DFT results

At the DFT (r2SCAN) level, TiPdPtGa intermetallic (No. 119) shows a unit cell volume (8 atoms) of 119.4 Å³. According to DFT-PBEsol, ordered Hf0.5Zr0.5Au4 (No. 83) has a unit cell volume of 174.6 Å³ and a number of atoms in the cell of 10. According to DFT (r2SCAN), hafnium titanium nitride (HfTi2N3) (No. 65) has a unit cell volume of 247.7 Å³, a number of atoms in the cell of 24 and a volume per atom of 10.32 Å³. According to DFT (r2SCAN), ZrTa2WOs2 intermetallic (No. 123) has a unit cell volume (Z = 1) of 100.5 Å³. According to DFT-PBE, Nb13Mn8Al9 intermetallic (No. 160) has a unit cell volume (hexagonal axes, Z = 3) of 1385 Å³ and a volume per atom of 15.39 Å³. According to r2SCAN+rVV10, manganese aluminum fluoride (MnAlF5) (No. 63) has a unit cell volume of 333.2 Å³ and a number of formula units Z of 4. According to hybrid DFT (HSE06), thallium niobium oxide (Tl3NbO4) (No. 44) has a unit cell volume of 361.3 Å³ and a number of formula units Z of 2. According to DFT (r2SCAN), Pt7Au intermetallic (No. 225) has a unit cell volume (Z = 4) of 496.9 Å³.